| crystal | symmetry | system | method | remark | binding energy of a single interstitial P atom [eV] |
|---|---|---|---|---|---|
| Zr4SiC3 | P63/mmc | interstitial P | r2SCAN | with one Si atom pushed out of its site, with the framework broken | 1.36 |